Simulation summary

Crystal & Space group & Theory & Result \\
\hline
LuScRh$_{2}$Te$_{2}$ & P$\bar{4}$m2 & r²SCAN & unit-cell volume 128.3 Å³; number of atoms in the cell 6 \\
MgSn$_{3}$O$_{4}$ & P4mm & rev-vdW-DF2 & volume of the unit cell 143.4 Å³; number of atoms in the cell 8; volume per atom 17.92 Å³ \\
Pt$_{2}$CuZn & Cmmm & PET-OMat-S (machine-learned potential) & volume of the unit cell (Z = 2) 113.3 Å³ \\
Ba$_{2}$AsSbS$_{6}$ & Fm$\bar{3}$m & LDA & volume of the unit cell (Z = 4) 937.1 Å³; volume per atom 23.43 Å³ \\
WSTe & P$\bar{3}$m1 & r2SCAN+D3(BJ) & unit cell volume 129.0 Å³; number of atoms in the cell 6; volume per atom 21.50 Å³ \\
2H-gold & - & r²SCAN & volume of the conventional unit cell 35.28 Å³; number of atoms in the cell 2; volume per atom 17.64 Å³ \\
HfReSe$_{2}$Te$_{2}$ & P$\bar{6}$m2 & optB88-vdW & unit cell volume (6 atoms) 154.0 Å³ \\
Ta$_{2}$MnPd$_{8}$ & C2/m & r²SCAN & cell volume 339.5 Å³; number of atoms in the cell 22 \\
Al$_{2}$AsP & P3m1 & PBEsol & cell volume V (4 atoms) 86.62 Å³ \\
Fr$_{2}$SnI$_{4}$ & I4/mmm & PBEsol & cell volume V (Z = 2) 722.5 Å³ \\
EuAg$_{23}$MgAl$_{7}$F$_{48}$ & P1 & r²SCAN & cell volume V 1040 Å³; number of atoms in the cell 80; volume per atom 13.00 Å³ \\
PdAuBi$_{8}$ & C222 & r²SCAN & conventional cell volume (Z = 2) 585.2 Å³; volume per atom 29.26 Å³ \\